Computed values

C10H8N2S2 (space group P2_1/c); HSE06+D3; cell volume: 482.1 Å³; number of formula units Z: 2
GaN2Y (space group P3m1); PET-OMat-S (machine-learned potential); volume of the conventional unit cell: 60.64 Å³; number of formula units Z: 1
Hf4W (space group I4/m); HSE12s; unit cell volume (10 atoms): 215.3 Å³
AsCd3InSSe2 (space group Pmm2); r²SCAN; volume of the unit cell (Z = 1): 223.3 Å³